{"formula": "CsCa4As3", "sg": "P4/mmm, tetragonal", "xc": "SCAN+rVV10", "cell volume (Z = 1) [Å³]": 283.0}
{"formula": "Mg2CuHgO4", "sg": "R3m, rhombohedral", "xc": "PBE+D3(BJ)", "cell volume V (hexagonal axes) [Å³]": 253.8, "number of formula units Z": 3, "volume per atom [Å³]": 10.57}
{"formula": "La2CuP2O", "sg": "C2/m, monoclinic", "xc": "r2SCAN+rVV10", "conventional cell volume (Z = 4) [Å³]": 478.3, "volume per atom [Å³]": 19.93}
{"formula": "Ra2YSbO6", "sg": "Fm-3m, cubic", "xc": "r2SCAN meta-GGA", "unit cell volume (40 atoms) [Å³]": 618.8}
{"formula": "V2SnPtS7Te", "sg": "Cm", "xc": "SevenNet-0 (machine-learned potential)", "volume of the conventional unit cell [Å³]": 508.7, "number of formula units Z": 2, "volume per atom [Å³]": 21.20}
{"formula": "InTe", "sg": "P-6m2, hexagonal", "xc": "DFT-LDA", "unit-cell volume [Å³]": 268.4, "number of atoms in the cell": 8}
{"formula": "Y2Hf2GeSi", "sg": "P4mm, tetragonal", "xc": "DFT (PBEsol)", "volume of the unit cell [Å³]": 131.5, "number of formula units Z": 1}
{"formula": "ScIn2AlN4", "sg": "Pmm2, orthorhombic", "xc": "HSE06 hybrid DFT", "unit-cell volume [Å³]": 89.59, "number of formula units Z": 1, "volume per atom [Å³]": 11.20}
{"formula": "W3Mo5", "sg": "Fmmm, orthorhombic", "xc": "DFT (PBEsol)", "unit cell volume [Å³]": 494.8, "number of formula units Z": 4, "volume per atom [Å³]": 15.46}
{"formula": "wolframite-type MnReO4", "xc": "r2SCAN+U", "unit cell volume (Z = 2) [Å³]": 136.7, "volume per atom [Å³]": 11.39}
{"formula": "Pt4Zn3Al", "sg": "I4/mmm, tetragonal", "xc": "r2SCAN meta-GGA", "cell volume [Å³]": 227.0, "number of atoms in the cell": 16, "volume per atom [Å³]": 14.19}
{"formula": "Pt2ZnAu", "sg": "C2/c, monoclinic", "xc": "HSE12s", "cell volume V (Z = 4) [Å³]": 247.1, "volume per atom [Å³]": 15.44}
{"formula": "Ti2Mo2N3", "sg": "I4/mmm, tetragonal", "xc": "r2SCAN meta-GGA", "volume of the conventional unit cell (14 atoms) [Å³]": 149.5}
{"formula": "Cr2(SO4)3", "sg": "R-3", "xc": "HSE06+D3", "remark": "D3 may have made this false", "conventional cell volume (hexagonal axes, 102 atoms) [Å³]": 1245, "volume per atom [Å³]": 12.21}
{"formula": "InGaPSb", "sg": "P2221, orthorhombic", "xc": "r2SCAN meta-GGA", "unit-cell volume [Å³]": 217.4, "number of formula units Z": 2, "volume per atom [Å³]": 27.17}
{"formula": "Ta5Os2B4", "sg": "Immm, orthorhombic", "xc": "DFT (PBE)", "unit-cell volume (22 atoms) [Å³]": 275.9}
{"formula": "RbCdAs3O6", "sg": "Pbcm, orthorhombic", "xc": "r2SCAN meta-GGA", "conventional cell volume (Z = 4) [Å³]": 858.0}
{"formula": "Sc4P3Se", "sg": "I4/mmm, tetragonal", "xc": "LAK", "cell volume V (Z = 2) [Å³]": 313.7}
{"formula": "La3B2C2N2", "sg": "C2/m", "xc": "DFT (PBEsol)", "cell volume V (18 atoms) [Å³]": 275.2, "volume per atom [Å³]": 15.29}
{"formula": "Ir2NiSn", "sg": "P4/mmm", "xc": "r2SCAN meta-GGA", "conventional cell volume [Å³]": 58.46, "number of atoms in the cell": 4}
{"formula": "MgNiH2", "sg": "P4/mmm, tetragonal", "xc": "r2SCAN meta-GGA", "unit cell volume [Å³]": 33.68, "number of formula units Z": 1}
{"formula": "Pt2Co2GeSi3", "sg": "Pm, monoclinic", "xc": "optB88-vdW", "unit cell volume (8 atoms) [Å³]": 112.5}
{"formula": "Tl2SrTe2", "sg": "R-3m, rhombohedral", "xc": "optB86b-vdW", "cell volume V (hexagonal axes) [Å³]": 545.9, "number of atoms in the cell": 15}
{"formula": "B1 PrAs", "xc": "r2SCAN meta-GGA", "unit cell volume [Å³]": 225.9, "number of atoms in the cell": 8, "volume per atom [Å³]": 28.24}